| Compound | Space group | Case | Functional | Remark | Result |
|---|---|---|---|---|---|
| Cs3In2Br9 | P63/mmc | - | r²SCAN+rVV10 | - | vibrational free energy at 50 K 14 meV/atom; vibrational free energy at 100 K 4 meV/atom; vibrational free energy at 200 K -31 meV/atom; vibrational free energy at 298 K -78 meV/atom; vibrational free energy at 600 K -266 meV/atom; vibrational free energy at 1000 K -575 meV/atom |
| cobalt gallate | Imma | - | rev-vdW-DF2 | in its own antiferromagnetic order | magnetic moment 0.00 μB/atom |
| Sr2ZnCd3Pb2Si2 | C2 | - | r²SCAN+SOC | - | density of states N(E) averaged over approximately E_F ± 0.2 eV 0.369 states/eV per atom |
| cubic perovskite potassium nickel trifluoride | - | - | PBE | - | stiffness matrix element C33 138 GPa; stiffness matrix element C44 33.5 GPa; stiffness matrix element C66 33.5 GPa |
| hcp aluminum | - | +1.6% uniaxial strain parallel to [0001] | PBEsol | doubtful: the k-mesh, or the interpolation on it, may be too coarse | strain-induced change in total energy 2.440 meV/atom; uniaxial stress (+ tensile, − compressive) 2.477 GPa |
| (1 0 1)-oriented Ba3Sc2O6 surface | I4/mmm | ScO termination above O, from the bulk band edges | HSE06 | - | surface electron affinity 1.45 eV |
| (1 1 0)-oriented titanium nitride surface | - | a half layer of TiN termination above TiN | r2SCAN | - | surface energy per unit area 2.27 J/m2 |
| Ag3ZnO2 | P31m | - | r2SCAN | - | ΔE_f -0.60 eV atom⁻¹ |
| amorphous Hf60Al40 oxide | - | - | r²SCAN+rVV10 | a learned potential made the glass | harmonic specific heat at 500 K 0.415 J/g·K; harmonic specific heat at 600 K 0.432 J/g·K |
| CaBO3 | P1 | - | SCAN+rVV10 | - | calculated energy band gap 4.39 eV |
| ZrMn6GaSn5 | P-6m2 | - | r2SCAN | - | N_4d(E_F) of Zr in states/(eV·Zr atom) 0.64; N_3d(E_F) of Mn in states/(eV·Mn atom) 0.75; N_4s(E_F) of Ga in states/(eV·Ga atom) 0.032; N_4p(E_F) of Ga in states/(eV·Ga atom) 0.20; N_5s(E_F) of Sn in states/(eV·Sn atom) 0.030; N_5p(E_F) of Sn in states/(eV·Sn atom) 0.25 |
| Pr5Si3 | I4/mcm | - | r2SCAN | 4f moments left out | d ln μ/d ln V of the magnetic moment μ 1.05; bulk modulus of elasticity 56.3 GPa |
| C16H10CrO6S | P21/m | - | r²SCAN+rVV10 shifted to the HSE06 gap | - | direct absorption edge (α = 1 μm⁻¹) 2.87 eV; calculated absorption threshold measured from the band-gap energy 0.06 eV; direct absorption edge (α = 10 μm⁻¹) 2.91 eV; absorption coefficient at 589 nm from direct transitions 0.00 per μm; photovoltaic efficiency limit of a 0.5 μm film from direct optical transitions 5.5 % |
| LaSc2Zr | P4/mmm | - | r2SCAN | - | magnetic moment 0.00 μB/atom |
| Tb2MgGe2 | P4/mbm | - | r²SCAN + spin-orbit coupling | The undoped crystal's own electrons and holes change the coefficient by 10 μV/K or more up to 10²¹ per cm³ at 300 K, up to 10²¹ at 600 K and up to 10²¹ at 900 K, and the second set's often at heavier doping and lower temperature too. Those values hang on the overlap, and on giving electrons and holes the same relaxation time. r2SCAN can close a real gap. In the DFT code and without spin-orbit coupling, HSE06 gives these bands no gap | intrinsic a-axis conductivity normalised by the relaxation time τ at 300 K 110 ×10¹⁸ per Ω m s; intrinsic a-axis conductivity normalised by the relaxation time τ at 600 K 110 ×10¹⁸ per Ω m s; intrinsic a-axis conductivity normalised by the relaxation time τ at 900 K 110 ×10¹⁸ per Ω m s; undoped conductivity σ along lattice vector c divided by scattering time τ at 300 K 210 ×10¹⁸ per Ω m s; undoped conductivity σ along lattice vector c divided by scattering time τ at 600 K 210 ×10¹⁸ per Ω m s; undoped conductivity σ along lattice vector c divided by scattering time τ at 900 K 210 ×10¹⁸ per Ω m s |
| SrHfAs2 | R-3m | - | r2SCAN | - | C11 138 GPa; C12 35.2 GPa; C13 47.0 GPa; C33 135 GPa; C44 62.4 GPa; C14 20.8 GPa |
| β-silicon nitride | P63/m | (Al_Si + Hf_Si) complex | HSE06 | some electrons of Al_Si–Hf_Si(-3) may be the host's own; some electrons of Hf_Si(-2) may be the host's own | binding energy E_b (positive means attraction) for Fermi energy at the conduction band edge -0.83 eV |
| Cs3MoS4 | Pnma | - | r²SCAN+rVV10 | - | energy above the convex hull 0.0 meV/atom; cohesive energy E_c 3.83 eV atom⁻¹; ρ 3.75 g cm⁻³ |
| ScRuB2 | Pnma | - | r2SCAN | - | average QTAIM atomic volume of Sc 9.9 Å^3; average QTAIM atomic volume of Ru 16.7 Å^3; average QTAIM atomic volume of B 9.1 Å^3 |
| Ag2Pt3Se8 | C2/m | - | r2SCAN | - | occupation n_4d per Ag atom 9.7; band center ε_4d − E_F of occupied Ag states -4.08 eV; occupation n_5d per Pt atom 8.4; band center ε_5d − E_F of occupied Pt states -4.04 eV; occupation n_4p per Se atom 4.4; band center ε_4p − E_F of occupied Se states -3.27 eV |
| AgPS2 | P4mm | - | PBEsol+D3(BJ) | - | average volume per atom 17.4 Å³/atom |
| BaSn2O2(OH)2 | P21/m | V_O, Wyckoff 4f, x = 0.15, y = 0.5, z = 0.72 | r²SCAN+rVV10 with HSE06 band edges | further charges may be stable | (+/2+) CTL above the VBM 0.56 eV; (+/2+) CTL below the CBM 2.09 eV; (0/+) CTL above the VBM 1.14 eV; (0/+) CTL below the CBM 1.51 eV |
| L12 LuAl3 | Pm-3m | - | r2SCAN | - | exothermicity of the reaction with Mg(s) 0.00 eV per Mg atom; first-step mass gain due to Mg uptake 0.0 % |
| Fe3CoB4 | Pm | (012) surface, ending in 2 B over 2 Fe | r2SCAN | - | WF 5.08 eV |